First-principles data

r²SCAN+rVV10 predicts that Pb (111) deposited on TaN (001) (rock salt structure) has a contact angle of 0 degrees and a spacing of 2.75 Å.